Q: What does r2SCAN with the gap of HSE06, with independent particles give for M-type gadolinium tantalate?
A: The film's extinction coefficient k at 365 nm is 0.00 and the film's refractive index n at 365 nm is 2.17.

Task: estimate the DFT (r2SCAN) result for cesium hexafluorophosphate (R3̄).
Answer: calculated band gap 8.58 eV

Q: What does r2SCAN+D3(BJ) give for SnVS₃Se (P3m1) (remark: without LO-TO splitting)?
A: The top optical phonon is 368 cm⁻¹.

Q: What does r2SCAN+rVV10 give for Si-B-K-O glass (cation ratio Si:B:K = 50:30:20) (remark: a learned potential made the glass)?
A: The electronic dielectric constant is 2.20 and the static dielectric constant is 5.10.

Task: estimate the DFT (r2SCAN) result for Li₄PTe (P1̄).
Answer: energy of formation -0.91 eV per atom

Task: estimate the DFT (r2SCAN) result for CsCl-type ScPd(111) surface.
Answer: surface energy 1.46 J/m²

Q: What does DFT (r2SCAN) give for MnCu₆Zn₂ (C2/m)?
A: The largest spin moment within a sphere is 3.82 μB.

Q: What does DFT (r2SCAN) give for LaNiIn3 (Pnma)?
A: The quadrupole coupling size (Ni) is 5.38 MHz and the highest NQR line (Ni) is 2.81 MHz.

Q: What does DD-RSH-CAM give for a Vac_{O} center in FrSc(SeO₄)₂ (P3̄) (site 2d at 1/3 2/3 0.13) (remark: further charges may be stable)?
A: The transition level above valence band (+2/+1) is 2.24 eV, the transition level below conduction band (+2/+1) is 6.91 eV, the transition level above valence band (+1/0) is 3.17 eV and the transition level below conduction band (+1/0) is 5.97 eV.

Task: estimate the r2SCAN with HSE06 band edges result for a Nd atom occupying a Sn lattice site in TiSn7O16 (titanium tin oxide) (Immm) (4i site, fractional coordinates 0, 0, 0.25, growth regime where this defect forms most readily) (remark: further charges may be stable).
Answer: formation energy with Fermi level in mid gap 2.62 eV

Task: estimate the hybrid DFT (HSE06) result for half-Heusler TiPtSn (F-43m).
Answer: calculated band gap 1.31 eV

Q: What does DFT (PBEsol) give for dimolybdenum carbide (P3̄1m)?
A: The volume is 12.2 Å³ per atom.

Task: estimate the vdW-DF3-opt2 result for C₁₂H₁₂Cl₄N₂Ni (P1̄) (remark: doubtful).
Answer: hole mass (harmonic mean over directions) 4.481 m_e

Q: What does DFT (r2SCAN) give for GeMo₂N₄ (R3m)?
A: The energy of formation is -0.35 eV per atom.

Q: What does r2SCAN+rVV10 give for C₆H₁₆Cl₄N₂O₄Pd (P1̄)?
A: The field gradient Vzz (N) is 2.03 ×10²¹ V/m², the field gradient's asymmetry (N) is 0.25, the quadrupole coupling size (N) is 1.00 MHz and the highest NQR line (N) is 0.814 MHz.

Task: estimate the DFT (r2SCAN) result for ZnBe₃Te₄(331) surface (P4̄3m).
Answer: surface energy 0.53 J/m²